Compound; Symmetry; System; Theory; Remark; Result
CaO6Pb2Ra3; P-3m1, trigonal; -; r²SCAN shifted to the HSE06 gap; -; "refractive index at 589 nm (across c) 2.21; refractive index at 589 nm (along c) 2.20"
Ge3Rh3Ta; Pnma, orthorhombic; -; r2SCAN; -; "density 10.79 g/cm³; energy above competing phases 202 meV/atom; cohesive energy 5.51 eV/atom; states at Fermi level 0.65 per eV per atom"
CuNi2PtSc4; R-3m, rhombohedral; -; r2SCAN; -; "mean Bader basin volume (Sc) 10.8 Å³; mean Bader basin volume (Ni) 20.3 Å³; mean Bader basin volume (Pt) 27.2 Å³; mean Bader basin volume (Cu) 20.8 Å³"
brannerite-type MgO6V2; -; at T = 300 K; r2SCAN; -; "cubic forces at classical thermal displacements percent of harmonic 14; four phonon percent of heat carrying phonons scattering 9; tunnelling percent of conductivity 10"
F8In2SrTi; P2/m, monoclinic; -; r²SCAN+U+rVV10; -; "electron mass (at 20° from the normal to the bc plane) 2.1 m_e; electron mass (at 20° from c) 4.8 m_e; electron mass (along b) 5.8 m_e"
AuSb2Sr2; C2/m, monoclinic; -; HSE06; -; calculated band gap 0.00 eV
As2La6Se3Te; C2/m, monoclinic; -; r²SCAN+rVV10; metallic, and in good metals electrons carry most of the heat; "bulk over shear modulus 1.84; longitudinal sound speed 4.40 km/s; transverse sound speed 2.47 km/s; mean sound speed 2.75 km/s; Debye temperature 265 K; minimum lattice thermal conductivity 0.54 W/(m K)"
IrNb6Si; F4132, cubic; -; r2SCAN; -; calculated band gap 0.00 eV
CrS3Sm; Pnma, orthorhombic; at T = 300 K; r2SCAN; -; "frequency below which heat is carried (50%) 59 cm-1; frequency below which heat is carried (90%) 191 cm-1"
RbKNb2O6; Amm2; 2 + 2 superlattice; PBEsol; doubtful; hole mass (harmonic mean over directions) 1.593 m_e
K2O8P2V; P4bm, tetragonal; -; r²SCAN+U; -; distance to the next valence band of its spin 1.58 eV
CrAlF6; R-3; -; SevenNet-0 (machine-learned potential); -; "shear modulus (Hill average) 45.90 GPa; Young's modulus (Hill average) 97.99 GPa; elastic constant C11 86.98 GPa; elastic constant C12 -21.04 GPa; elastic constant C13 30.44 GPa; elastic constant C33 129.8 GPa"
Cu6MnTaTe8; P-4m2, tetragonal; -; r²SCAN+rVV10; -; net moment 0.00 μB per atom
LiO7P2Rh; P21, monoclinic; -; HSE06; -; "calculated least direct gap 3.68 eV; calculated band gap with spin-orbit coupling 3.57 eV"
B3Ba3FeO9; R-3, rhombohedral; -; r²SCAN+U; -; "electrons per atom (filled shells, O 2p) 5.1; band centre from the valence band top (filled shells, O 2p) -2.60 eV"
tetragonal Ti4O5(100)/hexagonal Ru(10-10) interface, coincidence cell 3; -; -; r²SCAN+rVV10; -; "work of separation 3.83 J/m²; shortest distance across 2.07 Å; contact potential -2.09 eV"
GdO2Sc; R-3m, rhombohedral; -; r2SCAN; -; "field gradient Vzz (Gd) 20.7 ×10²¹ V/m²; field gradient's asymmetry (Gd) 0.00; quadrupole coupling size (Gd) 634 MHz; highest NQR line (Gd) 317 MHz; field gradient Vzz (Sc) -14.8 ×10²¹ V/m²; field gradient's asymmetry (Sc) 0.00"
Ca2O5W; P21/c, monoclinic; CB electrons; HSE06 + SOC; -; "Seebeck coefficient at 300 K (doping 1e+18 per cm³) -684 μV/K; Seebeck coefficient at 300 K (doping 1e+19 per cm³) -486 μV/K; Seebeck coefficient at 300 K (doping 1e+20 per cm³) -297 μV/K; Seebeck coefficient at 300 K (doping 1e+21 per cm³) -132 μV/K"
Cu2FO2Rh; R-3m, rhombohedral; -; r2SCAN; -; "density 6.18 g/cm³; energy above competing phases 88 meV/atom; cohesive energy 4.20 eV/atom"
K5Na3Nb5O24Ta3; P1, triclinic; -; r2SCAN; -; electronic permittivity by r2SCAN 4.83
Sc4MgNi5; P4/mmm; -; r2SCAN; -; "wavelength (dip in reflectance) 510 nm; reflectance (dip in reflectance) 36 %"
Al2NbO8Ta; Cm, monoclinic; -; SevenNet-l3i5+D3(BJ) (machine-learned potential); -; volume 12.0 Å³ per atom
O8P2SnSrZn; P-1, triclinic; In_Sn defect; r²SCAN with HSE06 band edges; -; "zero phonon line (electron capture at charge 0) 2.73 eV; relaxation energy (electron capture at charge 0) 1.48 eV; mean phonon energy (electron capture at charge 0) 46 meV; lower bound on the Huang Rhys factor (electron capture at charge 0) 32.2; classical barrier to nonradiative capture (electron capture at charge 0) 0.26 eV; emission peak if radiative (electron capture at charge 0) 1.25 eV"
PtSbSr; P-6m2, hexagonal; -; r²SCAN+rVV10; -; "reflectance (450 nm) 36 %; reflectance (550 nm) 43 %; reflectance (633 nm) 57 %; reflectance (650 nm) 57 %"
Ga7Y2; P-3m1, trigonal; -; r2SCAN; -; "interband ε2 (3 eV) 21; interband ε2 (5 eV) 6.4"
As2Ca4CsRb3Sb2; I4mm, tetragonal; -; r2SCAN; -; energy of formation -1.02 eV per atom
diamond-cubic Ge; -; sulfur interstitial migration, q = 0; r2SCAN; -; migration barrier (in all three dimensions) 1.43 eV
Ba2HoO6Ta; I4/m, tetragonal; -; r2SCAN; -; highest polar longitudinal frequency 690 cm-1
B2 AuYb; -; -; r2SCAN; -; "plasma frequency 5.53 eV; rms Fermi velocity 5.38 ×10⁵ m/s; resistivity times mean free path 9.11 ×10⁻¹⁶ Ω m²"
C14H8O2N2Br2; P-1, triclinic; -; r²SCAN+rVV10; -; "electrons per atom (filled shells, C 2p) 2.5; band centre from the valence band top (filled shells, C 2p) -5.75 eV; electrons per atom (filled shells, H 1s) 0.6; band centre from the valence band top (filled shells, H 1s) -7.34 eV; electrons per atom (filled shells, O 2p) 4.6; band centre from the valence band top (filled shells, O 2p) -4.09 eV"
Ga2NP; P4/mmm, tetragonal; -; r²SCAN+SOC; doubtful: the cell and its end members may not have kept one structure; energy of mixing from GaN and GaP in the Fm-3m structure 435.9 meV/atom
RuSbTe; P21, monoclinic; -; r2SCAN; -; "mean Bader charge (Ru) -0.26 e; mean Bader charge (Sb) 0.32 e; mean Bader charge (Te) -0.06 e"